the tungsten molybdenum sulfide W2MoS6 [Cm, No. 8] was studied in r2SCAN+D4, where its mean electron effective mass equals 0.59 electron masses.
hexagonal MoP was studied in WC, where its density of states within about 0.2 eV of the Fermi level equals 0.391 states/eV per atom and its mean Fermi velocity equals 6.199 10⁵ m/s.
Within DFT (r2SCAN), the nickel cadmium indium sulfide Ni3CdInS2 [R-3m, No. 166] is found to have a formation energy of -0.45 eV per atom.
Within r2SCAN+rVV10, the potassium indium chloride K2InCl3 [Cmmm, No. 65] is found to have a density of 3.14 g/cm³, an energy above competing phases of 65 meV/atom and a cohesive energy of 3.22 eV/atom.
MoO2Cl2 [Cc] was studied in r2SCAN+D4 (remark: without LO-TO splitting), where its highest zone-center phonon frequency equals 978 cm⁻¹.
beta-cristobalite O2Si [I-42d, No. 122] (under biaxial strain of +2% in the (001) plane) was studied in DFT-PBEsol, where its lowest optical phonon at the zone centre (negative if imaginary) equals 106.1 cm⁻¹.
Within DFT-PBEsol, CaZn2P2 [P-3m1] (remark: without LO-TO splitting) is found to have a highest zone-center phonon frequency of 300 cm⁻¹.
half-Heusler CoSbTi (at 4 GPa) was studied in B3LYP, where its calculated smallest direct gap equals 3.049 eV.
Within r2SCAN, for the best-conducting or the mean polarisation, the lithium hydride Li4H3 [R-3m, No. 166] is found to have a photon energy at which transitions between bands give an ε2 of 1 for the best-conducting or the mean polarisation of 4.11 eV and an energy of the lowest plasmon for the best-conducting or the mean polarisation of 1.83 eV.
Within r2SCAN+U, Na3CoF6 [P21/c] is found to have a formation energy of -2.71 eV per atom.
Within DFT-PBE, intermetallic LaNi [Cmcm, No. 63] is found to have a volume of 23.0 Å³ per atom.
Within PET-OMAD-S (machine-learned potential), the yttrium scandium indium nitride Y2Sc4InN7 [Cm, No. 8] is found to have a lowest optical phonon at the zone centre (negative if imaginary) of 114.8 cm⁻¹.